## AuMg4Rh3 (space group I4/mmm)
DFT-r2SCAN results
shear modulus: 60 GPa
Young's modulus: 155 GPa